AgAlSe₂ in #115, hole carriers by r2SCAN + spin-orbit coupling -> absolute Seebeck coefficient S(T = 300 K) at doping level N = 1e+18 cm⁻³ 567 μV/K, absolute Seebeck coefficient S(T = 300 K) at doping level N = 1e+19 cm⁻³ 377 μV/K, absolute Seebeck coefficient S(T = 300 K) at doping level N = 1e+20 cm⁻³ 221 μV/K, absolute Seebeck coefficient S(T = 300 K) at doping level N = 1e+21 cm⁻³ 109 μV/K
GaMoO₄F in #129, CB electrons by r2SCAN + spin-orbit coupling -> absolute Seebeck coefficient S(T = 300 K) at doping level N = 1e+18 cm⁻³ -635 μV/K, absolute Seebeck coefficient S(T = 300 K) at doping level N = 1e+19 cm⁻³ -437 μV/K, absolute Seebeck coefficient S(T = 300 K) at doping level N = 1e+20 cm⁻³ -243 μV/K, absolute Seebeck coefficient S(T = 300 K) at doping level N = 1e+21 cm⁻³ -80 μV/K
SrAgScS₃ in #11, CB electrons by HSE06 + spin-orbit coupling -> absolute Seebeck coefficient S(T = 300 K) at doping level N = 1e+18 cm⁻³ -441 μV/K, absolute Seebeck coefficient S(T = 300 K) at doping level N = 1e+19 cm⁻³ -248 μV/K, absolute Seebeck coefficient S(T = 300 K) at doping level N = 1e+20 cm⁻³ -91 μV/K, absolute Seebeck coefficient S(T = 300 K) at doping level N = 1e+21 cm⁻³ -19 μV/K
SrHfO₃ in #167, CB electrons by r2SCAN + spin-orbit coupling -> absolute Seebeck coefficient S(T = 300 K) at doping level N = 1e+18 cm⁻³ -470 μV/K, absolute Seebeck coefficient S(T = 300 K) at doping level N = 1e+19 cm⁻³ -280 μV/K, absolute Seebeck coefficient S(T = 300 K) at doping level N = 1e+20 cm⁻³ -134 μV/K, absolute Seebeck coefficient S(T = 300 K) at doping level N = 1e+21 cm⁻³ -48 μV/K